Computed values

According to B3LYP, C15 TaV$_{2}$ (space group Fd$\bar{3}$m, No. 227) has a unit cell volume of 362.6 Å³ and a number of formula units Z of 8.
At the r²SCAN level, Br$_{6}$MgRb$_{2}$Zn (space group P4/m, No. 83) shows a conventional cell volume (10 atoms) of 295.0 Å³.
At the SevenNet-0+D3(BJ) (machine-learned potential) level, AgO$_{5}$Se$_{2}$ (space group C2/c, No. 15) shows a volume of the unit cell of 512.1 Å³, a number of formula units Z of 4 and a volume per atom of 16.00 Å³.
At the r²SCAN level, Cs2TiSe3 (space group Cmcm) shows a volume of the conventional unit cell of 849.2 Å³, a number of formula units Z of 4 and a volume per atom of 35.38 Å³.